Computed values

orthorhombic Li2PdO2(011) grown on orthorhombic SiSe2(100); r2SCAN+rVV10 with HSE06 band edges; valence offset (film less substrate): 1.00 eV; conduction offset (film less substrate): 1.59 eV
C2/c Bi2Ti4O11(201) on Fm-3m CaF2(111); r2SCAN+rVV10 with HSE06 band edges; valence offset (film less substrate): 2.47 eV; conduction offset (film less substrate): -3.46 eV
cubic LiBr(100) grown on cubic GaSb(100); r2SCAN+rVV10 with HSE06 band edges; valence offset (film less substrate): -3.31 eV; conduction offset (film less substrate): 2.20 eV
cubic CaF2(111) grown on cubic BaSe(100); r2SCAN+rVV10 with HSE06 band edges; valence offset (film less substrate): -4.84 eV; conduction offset (film less substrate): 1.99 eV
HfO2(100) (Pca21) grown on rhombohedral Bi2Te2S(0001); r2SCAN+rVV10 with HSE06 band edges; valence offset (film less substrate): -2.64 eV; conduction offset (film less substrate): 3.17 eV
tetragonal SnO(001) grown on monoclinic La2Si2O7(011); r2SCAN+rVV10 with HSE06 band edges; valence offset (film less substrate): 1.82 eV; conduction offset (film less substrate): -4.89 eV
tetragonal CdSnP2(110) grown on cubic InP(110); r2SCAN+rVV10 with HSE06 band edges (remark: not checked against measurements); valence offset (film less substrate): 0.04 eV; conduction offset (film less substrate): -0.14 eV
cubic NaCl(100) grown on orthorhombic Sb2Se3(100); r2SCAN+rVV10 with HSE06 band edges; valence offset (film less substrate): -2.22 eV; conduction offset (film less substrate): 3.13 eV
tetragonal AlInAs2(001) [zincblende (100)] grown on cubic GaAs(100), coincidence cell 2; DFT-HSE06 (remark: not checked against measurements); valence offset (film less substrate): -0.18 eV; conduction offset (film less substrate): -0.10 eV
tetragonal CdGeAs2(110) grown on tetragonal CdSnP2(110); r2SCAN+rVV10 with dielectric-dependent hybrid r2SCAN band edges (remark: not checked against measurements); valence offset (film less substrate): 0.37 eV; conduction offset (film less substrate): -0.46 eV
orthorhombic BaZnF4(110) grown on cubic SrTiO3(110); r2SCAN+rVV10 with HSE06 band edges; valence offset (film less substrate): -2.06 eV; conduction offset (film less substrate): 1.77 eV
P42/mnm NiF2(110) on F-43m ZnS(110); r2SCAN+rVV10 with HSE06 band edges; valence offset (film less substrate): -2.32 eV; conduction offset (film less substrate): 0.27 eV